Simulation summary

1. Nb$_{5}$Bi$_{4}$ (I4/m): r2SCAN meta-GGA bulk resistivity times mean free path along the axis where the product is largest 29.5 ×10⁻¹⁶ Ω m²
2. SnB$_{4}$S$_{7}$ (Pmn2$_{1}$): r2SCAN meta-GGA vibrational free energy at 50 K 71 meV/atom, vibrational free energy at 100 K 70 meV/atom, vibrational free energy at 200 K 61 meV/atom, vibrational free energy at 298 K 46 meV/atom, vibrational free energy at 600 K -37 meV/atom, vibrational free energy at 1000 K -201 meV/atom
3. CaBi (P6$_{3}$/mmc): r2SCAN+rVV10 average Bader volume per Ca atom 16.2 Å^3, average Bader volume per Bi atom 52.2 Å^3
4. CrCmO4 (I4122): r2SCAN+U m$_{e}$* 3.00 mₑ
5. Hg$_{2}$InAlCl$_{4}$ (Cm): r2SCAN meta-GGA hole effective mass (harmonic mean over directions) 0.236 mₑ, modulus of rigidity (Hill average) 2.51 GPa, E$_{Hill}$ 6.91 GPa, Poisson's ratio (Hill) 0.379, isotropic aggregate V$_{P}$ 1.689 km s⁻¹
6. CrCo2Pd9 (P4/mmm): r2SCAN meta-GGA volume 14 A^3/atom
7. AgCu$_{3}$Au$_{4}$Sn$_{4}$ (C2/m): HISS electronic DOS in a window of about ±0.4 eV centered on the Fermi energy 0.245 states/eV per atom
8. crystalline NbWC$_{2}$/HfSiO$_{4}$: r2SCAN with HSE06 band edges (remark: a learned potential made the glass; doubtful) Schottky barrier Φ$_{p}$ 4.149 eV
9. BaLa$_{2}$Rh$_{9}$ (R-3m): r2SCAN meta-GGA reflectance at 450 nm 58 %, reflectance at 550 nm 63 %, reflectance at 633 nm 66 %, reflectance at 650 nm 66 %
10. Zn$_{4}$AsNCl$_{2}$ (I-4): r2SCAN meta-GGA energy above the hull (EAH) 46 meV/atom, cohesive energy E$_{c}$ 2.62 eV per atom, crystallographic density D$_{x}$ 4.42 g/cm³
11. ordered Ga$_{0.75}$Al$_{0.25}$P (I-42m), interstitial H (H$_\text{i}$): r2SCAN with HSE06 band edges charge-state transition level (-/+) referenced to the VBM 1.26 eV, charge-state transition level (-/+) under the CBM 1.02 eV
12. BiRhTiO6 (P312): r2SCAN meta-GGA electric field gradient V$_{zz}$ at Bi -7.83 ×10²¹ V/m², EFG asymmetry parameter η at the Bi site 0.00, magnitude of the Bi quadrupole coupling constant 79.9 MHz, max. NQR freq. (Bi) 13.3 MHz, electric field gradient V$_{zz}$ at Rh -1.80 ×10²¹ V/m², EFG asymmetry parameter η at the Rh site 0.00
13. Ca$_{2}$AgBiS$_{4}$ (Fmm2): r2SCAN meta-GGA bulk-to-shear modulus ratio 1.83, longitudinal sound velocity v$_{L}$ 4.40 km s⁻¹, transverse sound velocity 2.47 km s⁻¹, mean acoustic wave velocity 2.75 km s⁻¹, Debye temperature θ$_{D}$ 288 K, glass limit of κ$_{lat}$ 0.64 W/m-K
14. ordered Sn$_{0.875}$Si$_{0.125}$ (R3m), (11-20) biaxial strain, ε = -0.75%: GGA-PBEsol lowest zone-center optical phonon frequency (negative if imaginary) 28.13 1/cm
15. SrAg$_{2}$SiF$_{8}$ (P2/m): r2SCAN meta-GGA 44 component of the elastic stiffness tensor in Voigt notation 9.7 GPa, 55 component of the elastic stiffness tensor in Voigt notation 10.7 GPa, 66 component of the elastic stiffness tensor in Voigt notation 14.0 GPa, 15 component of the elastic stiffness tensor in Voigt notation -7.8 GPa, 25 component of the elastic stiffness tensor in Voigt notation -2.3 GPa, 35 component of the elastic stiffness tensor in Voigt notation -12.1 GPa
16. V$_{2}$FeGe (Ama2), (011) face, terminated by half a layer of Fe over VFeGe: r2SCAN meta-GGA E$_{vac}$ − E$_{F}$ 4.1 eV